RbFeNbSe3 (P21/m) was studied in DFT-r2SCAN, where its formation energy equals -0.99 eV/atom.
C$_8$H$_6$N$_6$NiZn (C2/c, #15) was studied in r²SCAN+rVV10, where its formation energy equals 0.08 eV/atom.
Within r²SCAN+rVV10+SOC, Mo2Ga2C (P63/mmc) is found to have a formation energy of -0.17 eV/atom.
RaYCuFeO$_5$ (P4mm, #99) was studied in r²SCAN+U, where its formation energy equals -2.43 eV/atom.
Within DFT-r2SCAN, Ag$_8$Tl (I4/mmm, #139) is found to have a formation energy of 0.04 eV/atom.
Within LAK, Ag$_4$CuNiSn$_2$ (Pm, #6) (remark: doubtful: it includes the strain energy of another functional's geometry) is found to have a formation energy of 0.20 eV/atom.
Within DFT-r2SCAN, TlGaSSe (C2/m, #12) (remark: doubtful: it includes the strain energy of another functional's geometry) is found to have a formation energy of -0.40 eV/atom.
VCu$_2$Bi (P4/mmm, #123) was studied in r²SCAN+rVV10, where its formation energy equals 0.06 eV/atom.
L21 HfPd$_2$Sn was studied in WC, where its formation energy equals -0.74 eV/atom.
Within DFT-r2SCAN, K$_2$BeSnF$_6$ (P1, #1) is found to have a formation energy of -3.00 eV/atom.
ordered In0.25Ga0.25Al0.5N (Amm2) was studied in PET-OMAD-S (machine-learned potential), where its formation energy equals -0.84 eV/atom.
GaAl2N2Sb (I-4m2) was studied in DFT-PBEsol, where its formation energy equals -0.35 eV/atom.
Within r²SCAN+U, Ba$_2$CeMnO$_5$ (Cmc2$_1$, #36) is found to have a formation energy of -2.97 eV/atom.
Ti$_2$TaSi$_5$Ge (P1, #1) was studied in PET-OMAD-S (machine-learned potential), where its formation energy equals -0.60 eV/atom.
PdAlTe$_2$ (R3m, #160) was studied in r²SCAN+rVV10, where its formation energy equals -0.45 eV/atom.
CoRh3O8 (R-3m) was studied in rVV10 (remark: doubtful), where its formation energy equals -0.83 eV/atom.
Within DFT-HSE06, TiZr3S6Se2 (R-3m) (remark: doubtful: it includes the strain energy of another functional's geometry) is found to have a formation energy of -1.59 eV/atom.
Mg$_6$ZnO$_7$ (I4/mmm, #139) was studied in vdW-DF-cx (remark: doubtful: it includes the strain energy of another functional's geometry), where its formation energy equals -2.75 eV/atom.
Within DFT-r2SCAN, SrMg$_2$(AsO$_4$)$_2$ (P$\bar{1}$, #2) is found to have a formation energy of -2.33 eV/atom.
Within rVV10, CsCl-type TmCd (Pm-3m) is found to have a formation energy of -0.30 eV/atom.
Mn$_3$Sb(PO$_4$)$_6$ (R3, #146) was studied in r²SCAN+U, where its formation energy equals -2.12 eV/atom.
Within DFT-HSE06, Bi$_3$(TeO$_6$)(BO$_3$) (P6$_3$, #173) is found to have a formation energy of -1.41 eV/atom.
AuRhIn$_2$ (P4/mmm, #123) was studied in SevenNet-0 (machine-learned potential), where its formation energy equals -0.23 eV/atom.
Within DFT-r2SCAN, KPrTe$_2$ (R$\bar{3}$m, #166) is found to have a formation energy of -1.69 eV/atom.
Within r²SCAN+U, Mn$_3$SiO$_4$F$_2$ (Pnma, #62) is found to have a formation energy of -2.67 eV/atom.
cubic quadruple perovskite CaMn$_7$O$_{12}$ was studied in r²SCAN+U, where its formation energy equals -2.16 eV/atom.
Within DFT-r2SCAN, Tc$_2$N (P6$_3$/mmc, #194) is found to have a formation energy of -0.21 eV/atom.
Hf$_6$Nb$_2$CrIn$_3$ (Cmmm, #65) was studied in PET-OMat-S (machine-learned potential), where its formation energy equals -0.10 eV/atom.
Ba$_3$In$_2$O$_6$ (I4/mmm, #139) was studied in vdW-DF-C09 (remark: doubtful: it includes the strain energy of another functional's geometry), where its formation energy equals -2.44 eV/atom.
CaMnF$_5$ (P2$_1$/c, #14) was studied in r²SCAN+U, where its formation energy equals -3.41 eV/atom.
ScAgHfTe$_4$ (Imma, #74) was studied in PET-MAD-S 1.6 (machine-learned potential), where its formation energy equals -0.97 eV/atom.
TlSrSCl (R3m, #160) was studied in r²SCAN+rVV10, where its formation energy equals -1.84 eV/atom.